DFT results

1. SrLi2Ga (space group R-3m): r2SCAN cell volume (hexagonal axes, Z = 3) 292.2 Å³, volume per atom 24.35 Å³